Simulation summary

r2SCAN+rVV10 gives cubic ScPdSb(110) grown on orthorhombic ZnAs(010) an interface separation energy of 1.34 J m-2, a shortest film–substrate distance of 2.47 Å and an interface dipole Δ of -0.39 eV.

r2SCAN with HSE06 band edges predicts that the C self-interstitial in 24R-CSi has a (2+/+) charge transition level above the VBM of 0.99 eV and a (2+/+) charge transition level below the CBM of 1.62 eV.

r²SCAN predicts that Ir₄Rh in I4/m, no. 87 has a real permittivity ε′ at 633 nm of -25 and an imaginary relative permittivity (2nk) at 633 nm of 38.

GGA-PBEsol predicts that AgAl₃Pr in I4mm, no. 107 (+1.5% (100) biaxial strain) (remark: doubtful) has a unit-cell edge length c of 11.23 Å, a d_max from Pr to its first coordination shell of 3.686 Å and a strain perpendicular to the (100) plane of -1.286 %.